According to r2SCAN, Mg4Pd2Y5 in Pbam has a formation energy of -0.4 eV/atom.
At the r2SCAN+D3(BJ)-ATM level, AlLa2SbTe6 in Cm (remark: doubtful) shows a hole mass (harmonic mean over directions) of 0.534 m_e.
At the r2SCAN+U level, FrMnO12P4 in P21 shows a nearest neighbours (P–O) of 1.46 Å, a nearest neighbours (Mn–O) of 1.92 Å and a nearest neighbours (Fr–O) of 3.01 Å.
At the r2SCAN+rVV10 shifted to the HSE06 gap level, Ge2I6Pb in R-3m shows a calculated onset above band gap of 0.29 eV, an onset of direct absorption at 10 per μm of 3.13 eV, a direct absorption at 589 nm of 0.00 per μm and an efficiency of an ideal solar cell 0.5 μm thick by direct absorption of 7.5 %.
At the r2SCAN level, Ba3In3PdSn2 in P-62m shows a wavelength (dip in reflectance) of 560 nm and a reflectance (dip in reflectance) of 48 %.
According to r2SCAN+rVV10, CH6MnN10 in P21/c has an electron mass (at 3° from a) of 1.4 m_e, an electron mass (at 3° from the normal to the ab plane) of 5.8 m_e and an electron mass (along b) of 6.9 m_e.
At the HSE06 level, C15H13ClN2O2 in P-1 shows a calculated least direct gap of 3.51 eV and a calculated band gap with spin-orbit coupling of 3.46 eV.
According to r2SCAN+rVV10, amorphous La40Ta35Al25 oxide (remark: a learned potential made the glass; this method failed its lab check; its conductivities tend to be low) has a Allen-Feldman thermal conductivity (100 K) of 0.369 W/(m K), a Allen-Feldman thermal conductivity (150 K) of 0.501 W/(m K), a Allen-Feldman thermal conductivity (200 K) of 0.599 W/(m K), a Allen-Feldman thermal conductivity (250 K) of 0.669 W/(m K), a Allen-Feldman thermal conductivity (400 K) of 0.786 W/(m K) and a Allen-Feldman thermal conductivity (500 K) of 0.822 W/(m K).